At the r2SCAN+U level, tetragonal MnBa2Si2O7Cl [P4bm, tetragonal] shows a spacing between the uppermost valence band and the next one of like spin of 0.00 eV.

At the r2SCAN level, Ag3CuF6 [R-3] shows a spacing between the uppermost valence band and the next one of like spin of 0.00 eV.

At the r2SCAN+U level, orthorhombic TiMnCsOF5 [Imma, orthorhombic] shows a spacing between the uppermost valence band and the next one of like spin of 0.00 eV.

According to r2SCAN+rVV10, rhombohedral U3LiNa3Se8 [R-3m, rhombohedral] has a spacing between the uppermost valence band and the next one of like spin of 0.00 eV.

According to r2SCAN+rVV10, cubic PuU3Rb4S12 [Im-3m, cubic] has a spacing between the uppermost valence band and the next one of like spin of 0.00 eV.

At the r2SCAN+U level, orthorhombic MnLi2Br4 [Cmmm, orthorhombic] shows a spacing between the uppermost valence band and the next one of like spin of 0.03 eV.

At the r2SCAN level, Tb3FeAlS7 [P63] shows a spacing between the uppermost valence band and the next one of like spin of 0.80 eV.

According to r2SCAN, Ba3Ce2PuO9 [P-3m1] has a spacing between the uppermost valence band and the next one of like spin of 0.22 eV and a depth of the opposite-spin valence-band top below the VBM of 2.08 eV.

At the r2SCAN+U level, Mn2O(PO4) [Pnma] shows a spacing between the uppermost valence band and the next one of like spin of 0.09 eV.

At the r2SCAN+U level, cubic FeNaFr2F6 [Fm-3m, cubic] shows a spacing between the uppermost valence band and the next one of like spin of 0.00 eV.

At the r2SCAN+U+rVV10 level, trigonal NpCoKCl6 [P312, trigonal] shows a spacing between the uppermost valence band and the next one of like spin of 0.05 eV.

According to r2SCAN+rVV10, monoclinic IrKCl6 [C2/c, monoclinic] has a spacing between the uppermost valence band and the next one of like spin of 0.04 eV.

At the r2SCAN+U level, orthorhombic MnCaO2 [Pmmn, orthorhombic] shows a spacing between the uppermost valence band and the next one of like spin of 0.00 eV.

At the r2SCAN+rVV10 level, monoclinic Np2Na3SbTe6 [C2/m, monoclinic] shows a spacing between the uppermost valence band and the next one of like spin of 0.05 eV.

According to r2SCAN+U, tetragonal K2VO8P2 [P4bm, tetragonal] has a spacing between the uppermost valence band and the next one of like spin of 1.58 eV.

According to r2SCAN, monoclinic BiYbO4 [P2/c, monoclinic] has a spacing between the uppermost valence band and the next one of like spin of 0.02 eV.